DFT results

formula, symmetry, theory, electron eff. mass (ab plane) [m₀], electron effective mass along c [m₀]
LaHBrCl, R3m, r2SCAN+rVV10, 4.0, 17